Computed values

According to mBEEF, PtAg3 in Pm-3m, No. 221 has a unit cell volume (4 atoms) of 65.99 Å³.
At the PET-OMat-S (machine-learned potential) level, Mo3InSe3 in P63/m, No. 176 shows a unit cell volume of 320.9 Å³ and a number of formula units Z of 2.
According to rVV10, Pb4SOSeTe in Pm, No. 6 has a unit cell volume of 240.0 Å³ and a number of formula units Z of 1.
According to BEEF-vdW, Al3BP3N in Pmm2, No. 25 has a unit cell volume (16 atoms) of 252.8 Å³.
At the PBE+D4 level, MgO in P42/mnm, No. 136 shows a unit cell volume of 102.8 Å³, a number of formula units Z of 4 and a volume per atom of 12.85 Å³.
At the r²SCAN level, CsSc4Zr8N15 in C2/m, No. 12 shows a unit cell volume (Z = 2) of 854.0 Å³.
At the PET-OMat-S (machine-learned potential) level, Zr3TiSe8 in Imm2, No. 44 shows a unit cell volume (48 atoms) of 1251 Å³.
At the GGA-PBEsol level, alpha-RbN3 in I4/mcm, No. 140 shows a unit cell volume of 293.2 Å³, a number of atoms in the cell of 16 and a volume per atom of 18.32 Å³.
At the GGA-PBEsol level, TiNbRu2 in Fm-3m, No. 225 shows a unit cell volume (Z = 4) of 236.9 Å³ and a volume per atom of 14.81 Å³.
According to GGA-PBEsol, Mg2Sb2O7 in C2/m has a unit cell volume (Z = 2) of 302.7 Å³.
At the TM level, AuHg2BSe4 in I-4, No. 82 shows a unit cell volume of 377.9 Å³, a number of formula units Z of 2 and a volume per atom of 23.62 Å³.
According to GGA-PBEsol, CaRhAl5 in P4/mmm has a unit cell volume (Z = 1) of 125.1 Å³ and a volume per atom of 17.88 Å³.
At the GGA-PBE level, orthorhombic NaO4Cl in Cmcm, No. 63 shows a unit cell volume of 342.2 Å³ and a number of formula units Z of 4.
According to r2SCAN+rVV10, Ta2Sn3SSe9 in P3m1, No. 156 has a unit cell volume of 365.3 Å³, a number of atoms in the cell of 15 and a volume per atom of 24.35 Å³.
At the PBEsol+D3(BJ) level, BaGaPO in P3m1, No. 156 shows a unit cell volume (4 atoms) of 84.52 Å³ and a volume per atom of 21.13 Å³.
According to GGA-PBEsol, AuGa in I41/amd, No. 141 has a unit cell volume (Z = 4) of 134.6 Å³.